First-principles data

According to DFT-r2SCAN, CuIn2AlO5 (copper indium aluminum oxide) (space group P-6m2) has a magnetic moment per formula unit of 0.00 μB.
At the DFT-PBE level, Nb3Br8 (space group R-3m) (remark: in its own antiferromagnetic order) shows a net magnetic moment per formula unit of 0.00 μB.
At the HSE12s level, NiCo3Ir4Zr4Hf4 (space group P-43m) (remark: not the ground state) shows a magnetic moment of 6.12 μB per formula unit.
According to DFT-r2SCAN, LiBe2BS4 (space group Pc) has a magnetic moment per formula unit of 0.00 μB.
According to DFT-r2SCAN, InSn2SbO8 (space group Immm) has a total magnetic moment per formula unit of 0.00 μB.
At the r2SCAN+rVV10 level, InAgGeSe4 (space group I-4) shows a total spin moment of 0.00 μB per formula unit.
At the r2SCAN+D4 level, Bi6Se (bismuth selenide) (space group R-3m) shows a net magnetic moment per formula unit of 0.00 μB.
At the rSCAN level, FeAg (space group P4/mmm) shows a total spin moment of 3.01 μB per formula unit.